Computed values

We ran r2SCAN with the gap of HSE06, with independent particles on GaSiO3 [C2/c] and found that its highest principal long-wave refractive index is 1.92 and its energy of the single oscillator that stands for its dispersion is 8.8 eV.